DFT results

HSE06+BSE gives rhombohedral Bi1 Li2 O6 Ta1 (space group No. 146) (+4.5% [0001]/[112̄0] shear strain) a binding energy of the lowest direct exciton of 0.454 eV, a reflectance at 589 nm of 19.18 % and a refractive index at 589 nm of 2.559. r2SCAN meta-GGA predicts that orthorhombic Al4 La1 Pt2 (space group No. 62) has a plasma frequency of 3.60 eV, a rms Fermi velocity of 5.14 ×10⁵ m/s, a resistivity times mean free path of 20.6 ×10⁻¹⁶ Ω m², a lowest plasma frequency of 2.46 eV, a highest plasma frequency of 5.10 eV and a resistivity times mean free path along best axis of 11.1 ×10⁻¹⁶ Ω m². r2SCAN meta-GGA gives Ba4Pd3NbO12 (space group R-3m) an electrons per atom (filled shells, Ba 5p) of 5.9, a band centre from the Fermi level (filled shells, Ba 5p) of -12.54 eV, an electrons per atom (filled shells, Pd 4d) of 7.9, a band centre from the Fermi level (filled shells, Pd 4d) of -4.93 eV, an electrons per atom (filled shells, Nb 4d) of 2.6 and a band centre from the Fermi level (filled shells, Nb 4d) of -5.40 eV. r2SCAN+U predicts that a (001)-oriented surface of triclinic Co1 Na3 O3 (space group No. 2) (top layer Na, then O, from the bulk band edges) has a surface electron affinity of 1.42 eV. r2SCAN meta-GGA predicts that monoclinic K1 P1 S4 Sn1 (space group No. 14) has a shear modulus of 8.0 GPa, a Young's modulus of 19.0 GPa, a Poisson ratio of 0.20, a density of 2.80 g/cm³, a hydrostatic bulk modulus of 9.5 GPa and a universal anisotropy index of 1.6. Experimentally, K1 P1 S4 Sn1 (phase not stated) has a density of 3.011 g/cm³ (single crystal, 100 K, calculated from X-ray cell). r2SCAN+U predicts that trigonal F9 Ni1 Tl3 Zn2 (space group No. 164) has an energy above hull of 1 meV/atom, a density of 7.76 g/cm³ and a formation energy with spin-orbit coupling of -2.258 eV/atom. DD-RSH-CAM predicts that the As_{Se} defect in orthorhombic As1 Cs1 Se2 (space group No. 61) (Wyckoff 8c, x = 0.02, y = 0.63, z = 0.72) has a transition level above valence band (+1/0) of 0.74 eV, a transition level below conduction band (+1/0) of 1.77 eV, a transition level above valence band (0/-1) of 1.30 eV and a transition level below conduction band (0/-1) of 1.21 eV. r2SCAN+U gives perovskite YTiO3 (space group Pnma) an electron density of states mass of 2.2 m_e, an effective density of conduction states at 300 K of 8.3e+19 per cm³, a distance to the next conduction band of its spin of 0.11 eV, a distance to the conduction bottom of the other spin of 0.53 eV, a hole mass of 7.0 m_e and a hole density of states mass of 8.4 m_e.